FeOF₃ in P1̄ by r²SCAN+U+rVV10 -> average vibrational frequency of the iron atoms 268 cm⁻¹, average vibrational frequency of the oxygen atoms 341 cm⁻¹, average vibrational frequency of the fluorine atoms 307 cm⁻¹
NiPt(BO₃)₂ in R3̄ by r²SCAN+U -> average vibrational frequency of the nickel atoms 222 cm⁻¹, average vibrational frequency of the platinum atoms 207 cm⁻¹, average vibrational frequency of the boron atoms 898 cm⁻¹, average vibrational frequency of the oxygen atoms 563 cm⁻¹
AgZn2WO6 in P1 by r2SCAN -> average vibrational frequency of the silver atoms 146 cm⁻¹, average vibrational frequency of the zinc atoms 174 cm⁻¹, average vibrational frequency of the tungsten atoms 180 cm⁻¹, average vibrational frequency of the oxygen atoms 440 cm⁻¹
CuMoO₄-III by r2SCAN -> average vibrational frequency of the copper atoms 198 cm⁻¹, average vibrational frequency of the molybdenum atoms 273 cm⁻¹, average vibrational frequency of the oxygen atoms 457 cm⁻¹